CsCuCoF6 (C2/c), (111) surface / r2SCAN (remark: may be polar) / surface energy per unit area 0.46 J/m^2
copper(II) tantalate (100) surface (Imm2, #44), 11.3 Å thick film / SevenNet-l3i5+D3(BJ) (machine-learned potential) / surface energy per unit area 1.09 J/m^2
KMgBi (001) surface (P4/nmm, #129) / r2SCAN+rVV10 / surface energy per unit area 0.21 J/m^2
BiMn₃O₆ (100) surface (P1̄, #2) / r2SCAN / surface energy per unit area 0.68 J/m^2